DFT results

LDA run on CaLi (Pm-3m) finished: calculated energy band gap = 0.00 eV
a learned potential run on amorphous Si45Al38Sc17 oxynitride with 35% N finished: density ρ = 2.987 g/cc, atomic number density = 83.755 atoms/nm³, mean cation coordination number = 4.405
r2SCAN run on Pd7CuAs2 (I4/mmm) finished: volume-specific absorption cross-section σ_abs/V of a small sphere in H₂O (400–700 nm) = 18 μm²/μm³, volume-specific absorption cross-section σ_abs/V of a small sphere in H₂O (700–1350 nm) = 5.7 μm²/μm³
r2SCAN+rVV10 with HSE06 band edges run on MgBe2N2 (10-11) [P-3m1]/TiO2 (100) [P42/mnm] stack finished: valence-band offset (MgBe2N2 minus TiO2) = 1.69 eV, conduction-band offset (MgBe2N2 minus TiO2) = 3.74 eV